formula; space group; case; method; remark; result
Heusler MgPd2Sb; -; isolated Sn solute atom; r2SCAN; it replaces Sb; "E_sol at the solubility limit 0.01 eV; volume change of the host lattice -1.3 Å³ per solute atom"
tetragonal YbClF; P4/nmm; T/K = 300; r2SCAN; -; "heat-carrier mean free path (median) 12 nm; median heat-carrier speed 2.0 km/s; median phonon scattering time for heat-carrying modes 6.7 ps"